Calculated properties

1. Sn₄GeSi₃ (R3m): HISS unit cell volume (hexagonal axes) 649.5 Å³, number of formula units Z 3, volume per atom 27.06 Å³
2. MgCd₂O₃ (Cmc2₁): DFT-HSE06 unit cell volume (Z = 4) 350.4 Å³
3. VCoSi₂ (P4/nmm): DFT-PBEsol unit cell volume 96.06 Å³, number of formula units Z 2, volume per atom 12.01 Å³
4. Ge₂Si (P3m1): DFT (LDA) unit cell volume (Z = 2) 129.5 Å³
5. ScAlAs₂ (P4/mmm): DFT-PBEsol unit cell volume (Z = 1) 77.24 Å³
6. Li₂BaZrF₈ (I-4): DFT-r2SCAN unit cell volume 313.9 Å³, number of atoms in the cell 24
7. MoWO₆ (P4mm): WC unit cell volume (8 atoms) 111.6 Å³
8. AgAu₆In₂ (C2/m): DFT-r2SCAN unit cell volume 329.1 Å³, number of atoms in the cell 18
9. Ba₃SrZr₄O₁₂ (Pm): DFT-PBE unit cell volume 297.5 Å³, number of formula units Z 1, volume per atom 14.88 Å³
10. Ge₂Te₃ (P-31m): rev-vdW-DF2 unit cell volume 295.0 Å³, number of atoms in the cell 10
11. Na2MnSiSe4 (P-4): MACE-MPA-0+D3(BJ) (machine-learned potential) (remark: doubtful: it relaxed to a cell whose proportions differ from the given one's by over 8%) unit cell volume (Z = 1) 191.3 Å³, volume per atom 23.92 Å³
12. Fe6PdNi (P4/mmm): DFT-PBEsol unit cell volume 93.74 Å³, number of formula units Z 1
13. Be₃As₂O₆ (I-43m): DFT-r2SCAN unit cell volume (44 atoms) 479.6 Å³
14. Ho₃Te₂Se₂ (C2/m): r2SCAN+rVV10 unit cell volume (14 atoms) 398.6 Å³
15. K₃F₂Br (Immm): DFT-HSE06 unit cell volume 311.1 Å³, number of formula units Z 2, volume per atom 25.92 Å³
16. Ga₃Al₂As₅ (C2/m): DFT-r2SCAN unit cell volume 374.1 Å³, number of formula units Z 2
17. LT-hafnium molybdate: DFT-r2SCAN unit cell volume (22 atoms) 394.2 Å³, volume per atom 17.92 Å³
18. Li₄SO (P4/mmm): PBE+D3(BJ) unit cell volume 67.48 Å³, number of formula units Z 1, volume per atom 11.25 Å³
19. Zn₆S₅Se (P31m): DFT-r2SCAN unit cell volume 241.0 Å³, number of atoms in the cell 12
20. LiMgAg4 (C2/m): DFT-r2SCAN unit cell volume (12 atoms) 204.5 Å³
21. stannite copper cobalt tin selenide: DFT-r2SCAN unit cell volume 362.2 Å³, number of atoms in the cell 16
22. CSiGe2 (Pmn21): BEEF-vdW unit cell volume 134.7 Å³, number of formula units Z 2
23. CaSrTi₂O₆ (Fm-3m): DFT-r2SCAN unit cell volume (40 atoms) 469.7 Å³
24. ScTaN₂O (Pmc2₁): DFT-PBEsol unit cell volume 118.8 Å³, number of atoms in the cell 10
25. In₄BiP₃ (P-43m): DFT (LDA) unit cell volume (8 atoms) 217.5 Å³
26. Th₂Ta₂ON₄S₂ (I4/mmm): DFT-r2SCAN unit cell volume (22 atoms) 371.8 Å³, volume per atom 16.90 Å³
27. Fe₆Ga₂N (P4/mmm): DFT-r2SCAN (remark: doubtful) unit cell volume (9 atoms) 105.1 Å³
28. W₃Se₅S (Cm): rev-vdW-DF2 unit cell volume 364.2 Å³, number of atoms in the cell 18
29. TiAuCu2 (Fm-3m): EAM (force field) unit cell volume 233.3 Å³, number of formula units Z 4
30. AgGe₂P₃ (Cmc2₁): DFT-r2SCAN unit cell volume (24 atoms) 508.8 Å³
31. In2LiGe (F-43m): DFT-PBE unit cell volume (Z = 4) 363.3 Å³
32. Ra2InSb2F (P42/mcm): r2SCAN+rVV10 unit cell volume 413.2 Å³, number of formula units Z 2